First-principles data

Cs2RbRhF6 in R-3, +1.5% shear strain between [11-20] and [0001] by PBEsol -> elastic strain energy 0.283 meV per atom, shear stress σs 0.329 GPa
BaAsF in Cmcm by r²SCAN+rVV10 (remark: metallic, and in good metals electrons carry most of the heat) -> ratio of bulk to shear moduli (K/G) 1.86, longitudinal elastic wave velocity (vl) 3.96 km s⁻¹, transverse sound velocity 2.22 km s⁻¹, Debye velocity 2.47 km s⁻¹, θD 256 K, theoretical minimum κL 0.57 W/mK